Computed values

monoclinic Np1 Pb2 Rb3 Se6 in C2/m, monoclinic was studied in r2SCAN+rVV10, where its Pb-site V$_{zz}$ equals -1.00 ×10²¹ V/m² and its EFG asymmetry (Pb) equals 0.78. C5H12BaCl2O11P2 in C2/m was studied in r2SCAN+rVV10, where its Ba-site V$_{zz}$ equals -4.25 ×10²¹ V/m², its EFG asymmetry (Ba) equals 0.76, its Ba quadrupolar coupling constant C$_{Q}$ (absolute value) equals 24.3 MHz, its highest nuclear quadrupole resonance frequency of barium equals 13.3 MHz, its Cl-site V$_{zz}$ equals 38.7 ×10²¹ V/m² and its EFG asymmetry (Cl) equals 0.01. Pd12Au3In in P4/mmm was studied in r2SCAN meta-GGA, where its In-site V$_{zz}$ equals -1.60 ×10²¹ V/m², its EFG asymmetry (In) equals 0.00, its In quadrupolar coupling constant C$_{Q}$ (absolute value) equals 29.8 MHz and its highest nuclear quadrupole resonance frequency of indium equals 4.97 MHz. Within r2SCAN meta-GGA, tetragonal Ag1 Pt4 Sn3 Sr2 in P-4m2, tetragonal is found to have a Sr-site V$_{zz}$ of 1.43 ×10²¹ V/m², an EFG asymmetry (Sr) of 0.56, a Sr quadrupolar coupling constant C$_{Q}$ (absolute value) of 10.6 MHz, a highest nuclear quadrupole resonance frequency of strontium of 1.71 MHz, an Ag-site V$_{zz}$ of 2.91 ×10²¹ V/m² and an EFG asymmetry (Ag) of 0.00. hexagonal Ga1 Ge11 Mn12 Sc2 in P-6m2, hexagonal was studied in r2SCAN meta-GGA, where its Sc-site V$_{zz}$ equals -0.78 ×10²¹ V/m², its EFG asymmetry (Sc) equals 0.00, its Sc quadrupolar coupling constant C$_{Q}$ (absolute value) equals 4.17 MHz, its highest nuclear quadrupole resonance frequency of scandium equals 0.893 MHz, its Ga-site V$_{zz}$ equals -15.7 ×10²¹ V/m² and its EFG asymmetry (Ga) equals 0.00. kagome potassium vanadium antimonide was studied in r2SCAN+rVV10, where its K-site V$_{zz}$ equals 0.33 ×10²¹ V/m², its EFG asymmetry (K) equals 0.40, its K quadrupolar coupling constant C$_{Q}$ (absolute value) equals 0.485 MHz, its highest nuclear quadrupole resonance frequency of potassium equals 0.249 MHz, its V-site V$_{zz}$ equals -6.22 ×10²¹ V/m² and its EFG asymmetry (V) equals 0.57. Within r2SCAN meta-GGA, tetragonal Ca1 Fe1 Ge1 in P4/nmm, tetragonal is found to have a Ge-site V$_{zz}$ of 0.98 ×10²¹ V/m², an EFG asymmetry (Ge) of 0.95, a Ge quadrupolar coupling constant C$_{Q}$ (absolute value) of 4.66 MHz and a highest nuclear quadrupole resonance frequency of germanium of 0.718 MHz. Within r2SCAN meta-GGA, MnCo2Zn in Imm2 is found to have a Mn-site V$_{zz}$ of 2.46 ×10²¹ V/m², an EFG asymmetry (Mn) of 0.00, a Mn quadrupolar coupling constant C$_{Q}$ (absolute value) of 19.7 MHz, a highest nuclear quadrupole resonance frequency of manganese of 5.90 MHz, a Zn-site V$_{zz}$ of 2.95 ×10²¹ V/m² and an EFG asymmetry (Zn) of 0.22. Within r2SCAN meta-GGA, orthorhombic Cu1 Eu1 Ga2 in Cmcm, orthorhombic is found to have a Eu-site V$_{zz}$ of 11.2 ×10²¹ V/m², an EFG asymmetry (Eu) of 0.63, a Eu quadrupolar coupling constant C$_{Q}$ (absolute value) of 244 MHz, a highest nuclear quadrupole resonance frequency of europium of 68.6 MHz, a Cu-site V$_{zz}$ of -1.62 ×10²¹ V/m² and an EFG asymmetry (Cu) of 0.62. Within r2SCAN+rVV10, tetragonal La1 Ru1 Y1 in I4mm, tetragonal is found to have a La-site V$_{zz}$ of -13.0 ×10²¹ V/m², an EFG asymmetry (La) of 0.00, a La quadrupolar coupling constant C$_{Q}$ (absolute value) of 65.0 MHz, a highest nuclear quadrupole resonance frequency of lanthanum of 13.9 MHz, an Y-site V$_{zz}$ of -0.01 ×10²¹ V/m² and a Ru-site V$_{zz}$ of 5.56 ×10²¹ V/m². Within r2SCAN+rVV10, monoclinic copper(II) diselenite in C2/c, monoclinic is found to have a Cu-site V$_{zz}$ of -11.0 ×10²¹ V/m², an EFG asymmetry (Cu) of 0.06, a Cu quadrupolar coupling constant C$_{Q}$ (absolute value) of 58.5 MHz, a highest nuclear quadrupole resonance frequency of copper of 29.3 MHz, a Se-site V$_{zz}$ of -39.4 ×10²¹ V/m² and an EFG asymmetry (Se) of 0.45. Within r2SCAN meta-GGA, orthorhombic Co4 Fe1 V3 in Amm2, orthorhombic is found to have a Fe-site V$_{zz}$ of 2.12 ×10²¹ V/m² and an EFG asymmetry (Fe) of 0.14. Within r2SCAN meta-GGA, monoclinic NH$_{4}$Y(SO$_{4}$)$_{2}$·H$_{2}$O in P2$_{1}$/c, monoclinic is found to have a N-site V$_{zz}$ of -0.94 ×10²¹ V/m², an EFG asymmetry (N) of 0.60, a N quadrupolar coupling constant C$_{Q}$ (absolute value) of 0.467 MHz, a highest nuclear quadrupole resonance frequency of nitrogen of 0.419 MHz, an Y-site V$_{zz}$ of -2.48 ×10²¹ V/m² and an EFG asymmetry (Y) of 0.68. Within r2SCAN meta-GGA, orthorhombic O6 Pd3 Rh1 in Cmmm, orthorhombic is found to have a Rh-site V$_{zz}$ of -5.25 ×10²¹ V/m² and an EFG asymmetry (Rh) of 0.60. Within r2SCAN meta-GGA, monoclinic Ag1 Al6 Ca2 in C2/m, monoclinic is found to have a Ca-site V$_{zz}$ of 0.81 ×10²¹ V/m², an EFG asymmetry (Ca) of 0.30, a Ca quadrupolar coupling constant C$_{Q}$ (absolute value) of 0.800 MHz, a highest nuclear quadrupole resonance frequency of calcium of 0.170 MHz, an Ag-site V$_{zz}$ of -0.84 ×10²¹ V/m² and an EFG asymmetry (Ag) of 0.59. Within r2SCAN meta-GGA, trigonal Al4 C1 N3 V8 in P-3m1, trigonal is found to have a C-site V$_{zz}$ of 0.18 ×10²¹ V/m² and an EFG asymmetry (C) of 0.17. Within r2SCAN+U, triclinic Fe1 Mn23 O32 in P-1, triclinic is found to have a Fe-site V$_{zz}$ of 7.35 ×10²¹ V/m² and an EFG asymmetry (Fe) of 0.68. Within r2SCAN meta-GGA, rhombohedral Al3 F12 Rb1 Tl2 in R-3m, rhombohedral is found to have a Rb-site V$_{zz}$ of 2.58 ×10²¹ V/m², an EFG asymmetry (Rb) of 0.00, a Rb quadrupolar coupling constant C$_{Q}$ (absolute value) of 8.32 MHz, a highest nuclear quadrupole resonance frequency of rubidium of 4.16 MHz, a Tl-site V$_{zz}$ of -14.2 ×10²¹ V/m² and an EFG asymmetry (Tl) of 0.00. rhombohedral Ca2 Ga1 Pd1 in R3m, rhombohedral was studied in r2SCAN+rVV10, where its Pd-site V$_{zz}$ equals 8.48 ×10²¹ V/m², its EFG asymmetry (Pd) equals 0.00, its Pd quadrupolar coupling constant C$_{Q}$ (absolute value) equals 135 MHz, its highest nuclear quadrupole resonance frequency of palladium equals 40.6 MHz, its Ga-site V$_{zz}$ equals 10.8 ×10²¹ V/m² and its EFG asymmetry (Ga) equals 0.00. Within r2SCAN meta-GGA, hexagonal Ge3 La2 Pd6 in P-62m, hexagonal is found to have a La-site V$_{zz}$ of 0.96 ×10²¹ V/m², an EFG asymmetry (La) of 0.00, a La quadrupolar coupling constant C$_{Q}$ (absolute value) of 4.77 MHz, a highest nuclear quadrupole resonance frequency of lanthanum of 1.02 MHz, a Ge-site V$_{zz}$ of -1.85 ×10²¹ V/m² and an EFG asymmetry (Ge) of 0.28. hexagonal In2 Mg6 Ni1 in P-62m, hexagonal was studied in r2SCAN meta-GGA, where its Ni-site V$_{zz}$ equals 1.04 ×10²¹ V/m², its EFG asymmetry (Ni) equals 0.00, its Ni quadrupolar coupling constant C$_{Q}$ (absolute value) equals 4.06 MHz, its highest nuclear quadrupole resonance frequency of nickel equals 2.03 MHz, its In-site V$_{zz}$ equals 11.4 ×10²¹ V/m² and its EFG asymmetry (In) equals 0.00. trigonal Br8 Cs3 K1 Zn2 in P-3m1, trigonal was studied in r2SCAN+rVV10, where its K-site V$_{zz}$ equals -0.95 ×10²¹ V/m², its EFG asymmetry (K) equals 0.00, its K quadrupolar coupling constant C$_{Q}$ (absolute value) equals 1.38 MHz, its highest nuclear quadrupole resonance frequency of potassium equals 0.690 MHz, its Zn-site V$_{zz}$ equals -3.30 ×10²¹ V/m² and its EFG asymmetry (Zn) equals 0.00. rhombohedral Ir5 Sr2 Zn12 in R-3m, rhombohedral was studied in r2SCAN meta-GGA, where its Sr-site V$_{zz}$ equals -0.82 ×10²¹ V/m², its EFG asymmetry (Sr) equals 0.00, its Sr quadrupolar coupling constant C$_{Q}$ (absolute value) equals 6.03 MHz and its highest nuclear quadrupole resonance frequency of strontium equals 1.01 MHz. trigonal Pd2 Sb2 Sr1 Zr1 in P-3m1, trigonal was studied in r2SCAN meta-GGA, where its Sr-site V$_{zz}$ equals -1.02 ×10²¹ V/m², its EFG asymmetry (Sr) equals 0.00, its Sr quadrupolar coupling constant C$_{Q}$ (absolute value) equals 7.51 MHz, its highest nuclear quadrupole resonance frequency of strontium equals 1.25 MHz, its Zr-site V$_{zz}$ equals 5.62 ×10²¹ V/m² and its EFG asymmetry (Zr) equals 0.00. monoclinic Mg8 Ni1 Rh2 in C2/m, monoclinic was studied in r2SCAN meta-GGA, where its Ni-site V$_{zz}$ equals 1.22 ×10²¹ V/m², its EFG asymmetry (Ni) equals 0.63, its Ni quadrupolar coupling constant C$_{Q}$ (absolute value) equals 4.79 MHz and its highest nuclear quadrupole resonance frequency of nickel equals 2.55 MHz. Within r2SCAN meta-GGA, orthorhombic Ca1 S3 Y2 in Immm, orthorhombic is found to have a Ca-site V$_{zz}$ of -0.41 ×10²¹ V/m², an EFG asymmetry (Ca) of 0.17, a Ca quadrupolar coupling constant C$_{Q}$ (absolute value) of 0.407 MHz, a highest nuclear quadrupole resonance frequency of calcium of 0.087 MHz, an Y-site V$_{zz}$ of 0.76 ×10²¹ V/m² and an EFG asymmetry (Y) of 0.42. Within r2SCAN meta-GGA, orthorhombic Co1 Nb1 Pd1 Rh1 in Pmmm, orthorhombic is found to have a Nb-site V$_{zz}$ of 0.91 ×10²¹ V/m², an EFG asymmetry (Nb) of 0.26, a Nb quadrupolar coupling constant C$_{Q}$ (absolute value) of 7.06 MHz, a highest nuclear quadrupole resonance frequency of niobium of 1.17 MHz, a Co-site V$_{zz}$ of 1.16 ×10²¹ V/m² and an EFG asymmetry (Co) of 0.68. Within r2SCAN meta-GGA, KBe2PH2 in Cmcm is found to have a K-site V$_{zz}$ of -0.43 ×10²¹ V/m², an EFG asymmetry (K) of 0.29, a K quadrupolar coupling constant C$_{Q}$ (absolute value) of 0.624 MHz, a highest nuclear quadrupole resonance frequency of potassium of 0.316 MHz, a Be-site V$_{zz}$ of -0.25 ×10²¹ V/m² and an EFG asymmetry (Be) of 0.43. monoclinic Cu1 P1 Ta2 in P2$_{1}$/m, monoclinic was studied in r2SCAN meta-GGA, where its Cu-site V$_{zz}$ equals 2.83 ×10²¹ V/m², its EFG asymmetry (Cu) equals 0.64, its Cu quadrupolar coupling constant C$_{Q}$ (absolute value) equals 15.0 MHz, its highest nuclear quadrupole resonance frequency of copper equals 8.01 MHz, its P-site V$_{zz}$ equals 1.18 ×10²¹ V/m² and its EFG asymmetry (P) equals 0.34. trigonal Ag3 Mg1 Zn8 in P3m1, trigonal was studied in r2SCAN meta-GGA, where its Mg-site V$_{zz}$ equals 0.09 ×10²¹ V/m², its EFG asymmetry (Mg) equals 0.00, its Mg quadrupolar coupling constant C$_{Q}$ (absolute value) equals 0.423 MHz and its highest nuclear quadrupole resonance frequency of magnesium equals 0.127 MHz. Within r2SCAN meta-GGA, cubic B3 H12 Th1 in Fm-3c, cubic is found to have a Th-site V$_{zz}$ of 0.00 ×10²¹ V/m², a B-site V$_{zz}$ of -0.11 ×10²¹ V/m², an EFG asymmetry (B) of 0.00, a B quadrupolar coupling constant C$_{Q}$ (absolute value) of 0.111 MHz, a highest nuclear quadrupole resonance frequency of boron of 0.056 MHz and a H-site V$_{zz}$ of 1.67 ×10²¹ V/m². Within r2SCAN meta-GGA, Cr3NiB6 in Amm2 is found to have a Ni-site V$_{zz}$ of 3.67 ×10²¹ V/m², an EFG asymmetry (Ni) of 0.23, a Ni quadrupolar coupling constant C$_{Q}$ (absolute value) of 14.4 MHz and a highest nuclear quadrupole resonance frequency of nickel of 7.26 MHz.